Computed values

compound	space group	theory	remark	result
amorphous Ge25Si8Se53Te14	-	r2SCAN+rVV10	a learned potential made the glass	vibrational contribution to the entropy at 300 K 4.77 k_B per atom; phonon zero-point energy 29.7 meV/atom
SnVPt$_2$Se$_8$	#10	PBEsol+DMFT	-	electronic specific-heat coefficient γ 46.20 mJ/(mol K²)
a-Ga$_{27}$Ge$_5$Te$_{47}$Se$_{21}$	-	r2SCAN+rVV10	a learned potential made the glass	vibrational contribution to the entropy at 300 K 5.24 k_B per atom; phonon zero-point energy 23.3 meV/atom
ordered Ti$_2$Sn$_{0.5}$Si$_{0.5}$C	#187	DFT (r2SCAN)	-	E$_{hull}$ 48 meV/atom; atomization energy per atom 6.06 eV atom⁻¹; electronic density of states at the Fermi level N(E$_F$) 0.41 per eV per atom; bare Sommerfeld coefficient 3.84 mJ/(mol K²); ρ$_{calc}$ 5.42 g/cc; E$_{form}$ (SOC) -0.820 eV atom⁻¹